DFT results

Q: What does r2SCAN give for BaSbTe3 (P21/c)?
A: The density ρ is 5.74 g/cm3, the decomposition energy (negative if stable) is 27 meV per atom and the cohesive energy Ec is 3.18 eV atom⁻¹.

Task: estimate the r2SCAN result for non-crystalline Co₆₀Ti₁₉B₁₄Si₇ (remark: a learned potential made the glass).
Answer: density ρ 7.23 g/cm3

Task: estimate the r2SCAN result for SrSiF₆ (No. 166).
Answer: density ρ 4.10 g/cm3, decomposition energy (negative if stable) -105 meV per atom and cohesive energy Ec 5.25 eV atom⁻¹

Task: estimate the r2SCAN+rVV10 result for 67Nb₂O₅–33La₂O₃ glass (mol%) (remark: a learned potential made the glass).
Answer: density ρ 5.206 g/cm3, Young's modulus of elasticity 74.6 GPa, ⟨CN_cation⟩ 6.30, avg. bond length 2.180 angstrom and formation energy E_f -3.19 eV atom⁻¹

Task: estimate the r2SCAN+rVV10 result for Hf₁₈.₁₈Si₁₈.₁₈O₄₅.₄₅N₁₈.₁₈ glass (remark: a learned potential made the glass).
Answer: density ρ 6.16 g/cm3

Task: estimate the r2SCAN result for ZrCuGe₂ (No. 129).
Answer: density ρ 7.56 g/cm3, decomposition energy (negative if stable) -16 meV per atom, cohesive energy Ec 4.84 eV atom⁻¹ and total DOS at the Fermi energy 0.40 per eV per atom

Q: What does r2SCAN+rVV10 give for 86HfO₂–14MgO glass (mol%) (remark: a learned potential made the glass)?
A: The density ρ is 8.912 g/cm3, the Young's modulus of elasticity is 142.015 GPa, the ⟨CN_cation⟩ is 6.148, the avg. bond length is 2.095 angstrom and the formation energy E_f is -3.649 eV atom⁻¹.

Q: What does r2SCAN give for Cu₂Si₂As₃P (No. 11)?
A: The density ρ is 4.51 g/cm3, the decomposition energy (negative if stable) is 122 meV per atom, the cohesive energy Ec is 3.65 eV atom⁻¹ and the total DOS at the Fermi energy is 0.11 per eV per atom.

Q: What does r2SCAN+rVV10 give for Cs₂AgBiCl₆ double perovskite (No. 225)?
A: The density ρ is 4.29 g/cm3, the decomposition energy (negative if stable) is -16 meV per atom and the cohesive energy Ec is 3.16 eV atom⁻¹.

Q: What does r2SCAN give for Ba2SrTeO6 (Fm-3m)?
A: The density ρ is 6.11 g/cm3, the decomposition energy (negative if stable) is 8 meV per atom and the cohesive energy Ec is 5.07 eV atom⁻¹.

Task: estimate the r2SCAN result for ScTiMn₄ (No. 160).
Answer: density ρ 5.54 g/cm3, cohesive energy Ec 3.70 eV atom⁻¹ and total DOS at the Fermi energy 0.76 per eV per atom

Task: estimate the PBEsol result for ErRh₂PtB (No. 123).
Answer: density ρ 13.21 g/cm3, avg. NN distance rNN 2.260 angstrom, cell parameter a 4.177 angstrom, cell parameter along the c axis 4.171 angstrom and average Er-site bond length (12 nearest neighbors) 2.952 angstrom